DFT results

formula & space group & system & method & remark & result \\
\hline
C$_{12}$H$_{14}$N$_{4}$S$_{2}$ & P$\bar{1}$ & - & r2SCAN+rVV10 & - & incompressibility 12 GPa \\
BaPaPO$_{2}$ & P4mm & - & r2SCAN meta-GGA & - & distance to the convex hull 39 meV atom⁻¹; energy of cohesion 6.28 eV atom⁻¹; ρ$_{calc}$ 6.65 g/cm3; E$_{form}$ (SOC) -2.803 eV atom⁻¹ \\
Ca$_{3}$Ga$_{2}$Al$_{9}$ & Immm & - & r2SCAN meta-GGA & - & density of states at the Fermi level 0.32 per eV per atom \\
CrF$_{3}$ & R$\bar{3}$c & - & r2SCAN+U & - & cell volume per atom 11.6 Å³/atom \\
Fe$_{3}$Rh$_{3}$Pt$_{2}$ & Pmmm & - & r2SCAN meta-GGA & metallic, and in good metals electrons carry most of the heat & Pugh's ductility index (B/G) 2.17; P-wave velocity V$_{P}$ 5.29 km/s; v$_{t}$ 2.83 km/s; average acoustic velocity 3.16 km/s; Debye temperature θ$_{D}$ 393 K; κ$_{L}$,min 1.1 W/m-K \\
Bi$_{2}$VAsO$_{8}$ & I$\bar{4}$ & - & r2SCAN meta-GGA & - & cell volume per atom 12.7 Å³/atom \\
ordered In$_{0.25}$Ga$_{0.25}$Al$_{0.5}$P$_{0.5}$Sb$_{0.25}$As$_{0.25}$ & Cm & -2% biaxial strain parallel to (010) & r2SCAN meta-GGA & - & cell volume per atom 23.7 Å³/atom \\
Y$_{3}$Zn$_{2}$ & P4/mmm & - & r2SCAN meta-GGA & - & Y 4d orbital occupancy per atom 2.3; centroid of the occupied Y 4d PDOS (E$_{F}$ = 0) -1.39 eV; Zn 3d orbital occupancy per atom 9.9; centroid of the occupied Zn 3d PDOS (E$_{F}$ = 0) -7.19 eV \\
crystalline MoWN2 on amorphous HfO2 & - & - & r2SCAN meta-GGA & a learned potential made the glass; this method failed its lab check & effective gate work function φ$_{m}$,eff 4.530 eV \\
Rb2PrGdO4 & P-3m1 & - & r2SCAN meta-GGA & 4f levels left out & distance to the convex hull 9 meV atom⁻¹; ρ$_{calc}$ 5.99 g/cm3; net magnetic moment excluding Pr 4f moments 0.00 μB per formula unit \\
film of crystalline Nb$_{3}$TaC$_{4}$ on a-HfO$_{2}$, with 2 O/nm² at the interface & - & - & r2SCAN meta-GGA & a learned potential made the glass; this method failed its lab check & effective gate work function φ$_{m}$,eff 4.930 eV \\
C$_{10}$H$_{13}$NO & P1 & - & HSE06 hybrid DFT & - & computed band gap E$_{g}$ 5.17 eV \\
YNiP & P63/mmc & - & r2SCAN meta-GGA & - & ω$_{p}$ 3.66 eV; square root of the mean-square Fermi velocity 4.21 ×10⁵ m/s; ρλ 16.2 ×10⁻¹⁶ Ω m²; plasma frequency along the direction where it is lowest 3.12 eV; highest plasma frequency ω$_{p}$ in any direction 3.90 eV; best-axis ρλ 15.0 ×10⁻¹⁶ Ω m² \\
TbBr & R-3m & - & r2SCAN+rVV10 & - & modulus of rigidity 16 GPa; Young's modulus (Y) 41 GPa \\
KAs & Cmcm & - & r2SCAN meta-GGA & - & density of states within about 0.2 eV of the Fermi energy 0.331 states/eV per atom \\
Fe$_{3}$Cl$_{8}$ & C2/m & - & r2SCAN+U+rVV10 & - & ΔE$_{f}$ -1.04 eV atom⁻¹ \\
Ba8InGa2 & C2/m & - & r2SCAN meta-GGA & - & ΔE$_{f}$ -0.30 eV atom⁻¹ \\
Y$_{4}$GaTe$_{2}$Se & P2/m & - & r2SCAN+rVV10 & - & ω$_{p}$ 3.35 eV; square root of the mean-square Fermi velocity 5.83 ×10⁵ m/s; ρλ 26.6 ×10⁻¹⁶ Ω m²; plasma frequency along the direction where it is lowest 3.05 eV; highest plasma frequency ω$_{p}$ in any direction 3.53 eV; best-axis ρλ 23.8 ×10⁻¹⁶ Ω m² \\
SrAl$_{4}$ & I4/mmm & - & r2SCAN meta-GGA & - & orbital-resolved DOS at E$_{F}$ for Sr 4d (eV⁻¹ per Sr atom) 0.20; orbital-resolved DOS at E$_{F}$ for Al 3p (eV⁻¹ per Al atom) 0.18 \\
TiPd$_{5}$Cu$_{2}$ & Pbam & - & r2SCAN meta-GGA & - & cell volume per atom 14.1 Å³/atom \\
CaAl$_{2}$ on a BeTe(001) substrate & - & - & r2SCAN with HSE06 band edges & this method failed its lab check & Schottky barrier Φ$_{n}$ 1.25 eV; Schottky barrier Φ$_{p}$ 1.16 eV \\
Sr4Al6O12Se & I-43m & - & r2SCAN meta-GGA & - & vibrational Helmholtz energy A$_{vib}$ at 50 K 74 meV atom⁻¹; vibrational Helmholtz energy A$_{vib}$ at 100 K 72 meV atom⁻¹; vibrational Helmholtz energy A$_{vib}$ at 200 K 61 meV atom⁻¹; vibrational Helmholtz energy A$_{vib}$ at 298 K 43 meV atom⁻¹; vibrational Helmholtz energy A$_{vib}$ at 600 K -47 meV atom⁻¹; vibrational Helmholtz energy A$_{vib}$ at 1000 K -219 meV atom⁻¹ \\
Pd$_{5}$PtSb$_{2}$ & Pbam & - & r2SCAN meta-GGA & - & ΔE$_{f}$ -0.32 eV atom⁻¹ \\
Bi$_{3}$GaSe$_{6}$ & Cmc2$_{1}$ & - & r2SCAN shifted to the HSE06 gap with spin–orbit coupling & - & computed offset of the absorption onset above the band gap 0.12 eV; E$_{onset}$ (direct absorption, α = 10/μm) 1.33 eV; 589 nm absorption coefficient due to k-conserving transitions 50 per μm; ideal solar conversion efficiency of a 0.5 micron thick PV cell without phonon-assisted absorption 28.9 % \\